Simulation summary

Compound & Space group & Method & E_mix (ref. NbN and NbC, both P-6m2) [meV per atom] \\
\hline
Nb2CN & Imm2 & RPA@r²SCAN & -26.54 \\